DFT results

C10H10CuN2O4 in P-1 | HSE06 | maximum absolute local magnetic moment on Cu (atomic-sphere integration) 0.75 Bohr magnetons